Simulation summary

formula & symmetry & functional & result \\
\hline
calcite-type GaBO3 & R-3c & SevenNet-l3i5 (machine-learned potential) & conventional cell volume (hexagonal axes) 267.2 Å³; number of formula units Z 6 \\
Ag4CoS3 & I4/mmm & r2SCAN+rVV10 & conventional cell volume 265.4 Å³; number of formula units Z 2 \\